DFT results

- HgMg2S3 [P6_3mc]: MACE-MPA-0 (machine-learned potential) cell volume V 294.5 Å³, number of atoms in the cell 12
- Li2ZrPd2As2 [R-3m]: DFT (r2SCAN) cell volume (hexagonal axes) 332.6 Å³, number of atoms in the cell 21
- PdAl2Se4 [P-42m]: DFT (PBEsol) cell volume V 163.5 Å³, number of formula units Z 1
- LaAu4In [F-43m]: DFT (PBEsol) volume of the conventional unit cell 494.2 Å³, number of atoms in the cell 24, volume per atom 20.59 Å³